First-principles data

r2SCANh gives monoclinic Rb₅Li₆B₁₁O₂₂ (C2, monoclinic) (structure relaxed at the r²SCAN level) a calculated band gap of 5.84 eV.

r2SCAN meta-GGA gives Sr2IrZn3Sn4 (P-4m2) an orbital-resolved DOS at EF for Sr 4d (eV⁻¹ per Sr atom) of 0.40, an orbital-resolved DOS at EF for Ir 5d (eV⁻¹ per Ir atom) of 0.96, an orbital-resolved DOS at EF for Zn 3d (eV⁻¹ per Zn atom) of 0.011, an orbital-resolved DOS at EF for Sn 5s (eV⁻¹ per Sn atom) of 0.064 and an orbital-resolved DOS at EF for Sn 5p (eV⁻¹ per Sn atom) of 0.40.

r2SCAN meta-GGA gives Y2MgPt3Ga4 (P-4m2) a L* of 77, an a* coordinate in CIELAB color space of 5, a CIELAB b* of 9 and a C* of 10.

r2SCAN meta-GGA gives hexagonal BaAu (P6₃/mmc, hexagonal) (remark: doubtful) a bulk resistivity × MFP, basal plane of 30.90 10⁻¹⁶ Ω m².

PBE0 predicts that a scandium-on-hafnium substitution neighboring a lanthanum-on-hafnium substitution (Sc_Hf–La_Hf) in o-HfO₂ (Pca2₁, orthorhombic) (remark: the host may rearrange around La_Hf–Sc_Hf(+1); the host may rearrange around La_Hf–Sc_Hf(0)) has a (0/+1) level relative to the valence band maximum of 0.90 eV.

HSE12 gives a sheet of monoclinic InGaSe₂ (C2/m, monoclinic) (1 monolayer) a calculated direct band gap of 2.903 eV.

r2SCAN and r2SCAN+rVV10 gives Rb2C6O4Br2·2H2O (P21/c) a static dielectric constant ε0 of 5.4.

r2SCAN+U predicts that AlCrIrO6 (P42nm) has a principal component of the electric field gradient at the aluminum site of 1.01 ×10²¹ V/m², an aluminum electric field gradient (EFG) asymmetry parameter of 0.22, a magnitude of CQ(Al) of 3.57 MHz, a frequency of the uppermost Al NQR line of 1.06 MHz, a principal component of the electric field gradient at the chromium site of -2.76 ×10²¹ V/m² and a chromium electric field gradient (EFG) asymmetry parameter of 0.72.